Simulation summary

With r2SCAN meta-GGA, we obtain for the (116) surface of TiAl2 (space group I41/amd) an electron work function of 4.5 eV.
With r2SCAN meta-GGA, we obtain for the (210) surface of Mg2(BO3)F (space group Pnma) (ending in O2F over O) an outward relaxation of surface O atoms relative to the slab center of -0.07 Å and an outward relaxation of surface F atoms relative to the slab center of 0.01 Å.
With r2SCAN meta-GGA, we obtain for Ba2Ca3Pt4 (space group P21/c) a plasma frequency ωp of 1.94 eV, a Fermi-surface rms average of vF of 3.21 ×10⁵ m/s, a bulk resistivity × electron mean free path of 45.8 ×10⁻¹⁶ Ω m², a smallest intraband plasma frequency of 1.79 eV, a largest principal plasma frequency of 2.16 eV and a ρ × λ (best axis) of 37.8 ×10⁻¹⁶ Ω m².
With r2SCAN meta-GGA, we obtain for monoclinic ZnCu2SiSe3S (space group Cm, No. 8) a u_rms(S) along a at 298 K of 0.093 Å, an rms displacement u_rms of S along [010] at T = 298 K of 0.098 Å and an rms displacement of S along c at 298 K of 0.089 Å.
With r²SCAN+rVV10, we obtain for a film of orthorhombic RuAs2(001) on hexagonal LiO(0001) a work of separation (WoS) of 2.72 J/m², a minimum atom–atom distance between film and substrate of 1.74 Å and an interfacial dipole shift of 1.68 eV.
With r²SCAN+rVV10, we obtain for IrSBr (space group Pmmn) a me* along b of 0.074 m_e, a me* along a of 2.4 m_e and a me*[001] of 15 m_e.
Calculations on Mg2VO3 (space group Immm) with vdW-DF-C09 yield a magnetization M of 0.0 μ_B/atom.
With r²SCAN+rVV10, we obtain for monoclinic UCs2O2Se2 (space group C2/m, No. 12) (at a temperature of 300 K) a wavenumber below which vibrational modes carry 50% of the heat current of 35 cm^-1 and a wavenumber below which vibrational modes carry 90% of the heat current of 153 cm^-1.
With r2SCAN meta-GGA, we obtain for monoclinic SrSi7N10 (space group Pc, No. 7) (at a temperature of 300 K) a cubic anharmonic force as a percentage of the harmonic force at classical thermal displacements of 11, a four-phonon share of heat-carrying phonon scattering in per cent of 8 and a percentage of κ_lat carried by phonon coherences of 16.
Calculations on tetragonal PtIrNi6 (space group P4/mmm, No. 123) with r2SCAN meta-GGA yield a magnitude of the Ni spin magnetic moment with spin-orbit coupling of 0.92 μ_B, a magnitude of the Ir spin magnetic moment with spin-orbit coupling of 0.80 μ_B, a magnitude of the Pt spin magnetic moment with spin-orbit coupling of 0.30 μ_B and a total spin moment M_spin with spin–orbit coupling (SOC) of 6.25 μB per formula unit.
With r²SCAN + SOC, we obtain for conduction electrons in rhombohedral AgNO3 (space group R3m, No. 160) a S (600 K, doping 1e+18 cm⁻³) of -609 uV/K, a S (600 K, doping 1e+19 cm⁻³) of -412 uV/K, a S (600 K, doping 1e+20 cm⁻³) of -222 uV/K and a S (600 K, doping 1e+21 cm⁻³) of -80 uV/K.
With r2SCAN meta-GGA, we obtain for tetragonal CoSc2 (space group I4/mcm, No. 140) a spin magnetic moment of Co of 0.90 μ_B.
With r2SCAN meta-GGA, we obtain for trigonal Co4Cu3Ge2 (space group P-3m1, No. 164) a magnetization M of 0.5 μ_B/atom.
Calculations on monoclinic TiCoRbTe3 (space group P21/m, No. 11) with r²SCAN+rVV10 yield an absolute value of the nuclear quadrupole coupling constant of cobalt of 31.8 MHz, a highest Co NQR frequency of 6.53 MHz, an electric field gradient Vzz at Ti of -2.38 ×10²¹ V/m², a ηQ(Ti) of 0.49, an absolute value of the nuclear quadrupole coupling constant of titanium of 14.2 MHz and a highest Ti NQR frequency of 2.97 MHz.
Calculations on tetragonal LiOH (space group P4/nmm, No. 129) with optB88-vdW yield an enthalpy of formation of -1.7 eV per atom. Experiment gives it a formation enthalpy of -487.23 kJ/mol (298 K).
Calculations on a film of hexagonal WB2(0001) on tetragonal BaAl2Te4(100) with r²SCAN+rVV10 yield a minimum atom–atom distance between film and substrate of 2.54 Å and an interfacial dipole shift of 0.18 eV.